NiPd3S4 (P42/m, tetragonal) | r2SCAN | average on-site force constant of Ni 204 N/m | average on-site force constant of Pd 181 N/m | average on-site force constant of S 205 N/m
Co2MnS4 (Fd-3m) | r2SCAN | bulk modulus divided by modulus of rigidity 2.06 | longitudinal sound velocity vL 6.19 km s⁻¹ | transverse elastic wave velocity vt 3.36 km s⁻¹ | average speed of sound 3.75 km s⁻¹ | θ_Debye 443 K | minimum lattice thermal conductivity 1.1 W/mK
CaAgAlF6 (P-31c) | r2SCAN | m*_DOS (electrons) 0.62 m_0 | conduction band effective density of states Nc at 300 K 1.2e+19 cm^-3 | energy of the next conduction band above the lowest one 1.35 eV | hole effective mass mh* 8.0 m_0 | mh* (DOS) 27 m_0 | effective density of states in the valence band at 300 K 3.5e+21 cm^-3
amorphous Fe0.74Al0.06B0.2 | r2SCAN (remark: a learned potential made the glass) | mass density (ρ) 7.015 g/cm³ | average number of nearest neighbors per atom 12.135 | avg. bond length 2.477 Å | formation energy -0.015 eV/atom